{"formula": "Ti2CCl2 contact to 1L ZrNCl", "xc": "r²SCAN+rVV10", "work per unit area to rigidly separate the interface [J/m^2]": 0.244, "interfacial separation d_int [angstrom]": 3.288, "contact work function [eV]": 4.448, "VL shift on addition of the two-dimensional layer [eV]": 0.334}